Calculated properties

TiMnTe2 (P-6m2) / DFT (r2SCAN) / formation energy -0.5 eV per atom
Sn2NbLa (Cmcm) / DFT (r2SCAN) / formation energy -0.5 eV per atom
AgCu2Pt9 (P4/mmm) / DFT (r2SCAN) / formation energy -0.1 eV per atom
Ge3S5 (C2/c) / r2SCAN+rVV10 / formation energy -0.3 eV per atom
TlUGeO5 (C2/c) / r2SCAN+U / formation energy -2.4 eV per atom
Y2Hf2N3 (R-3m) / DFT (r2SCAN) / formation energy -1.7 eV per atom
AlSc2Rb3Sb3H3 (R3) / MS1 / formation energy -0.5 eV per atom
InTl3Ba4Sb4 (Cm) / PET-OMat-S (machine-learned potential) / formation energy -0.7 eV per atom
Al8Cu3Pd (Pm-3m) / DFT (r2SCAN) / formation energy -0.3 eV per atom
Pt3PdS8 (P-3m1) / rVV10 / formation energy -0.4 eV per atom
Bi3La4 (I-43d) / r2SCAN+rVV10 / formation energy -1.1 eV per atom
Ta13Mg2Sb20 (C2/m), NM calculation / r2SCAN+rVV10 / formation energy -0.1 eV per atom